Calculated properties

When tetragonal Na2PbI4 in I4/mmm, No. 139 is calculated with DD-r2SCANH with spin-orbit coupling, the theoretical bandgap energy is 2.17 eV.